- RbAuUSe3 (No. 63): r2SCAN+rVV10 E_form -1.24 eV atom⁻¹
- Fe3AlNi2 (No. 156): PBEsol (remark: doubtful) mean density of states in a window of roughly ±0.2 eV centred on E_F 0.991 states/eV per atom, spin polarization near the Fermi level -11.74 %, arithmetic mean of the Voigt and Reuss shear moduli 114.8 GPa, modulus of elasticity (Hill average) 287.5 GPa, elastic tensor component C11 358.9 GPa, elastic tensor component C12 124.7 GPa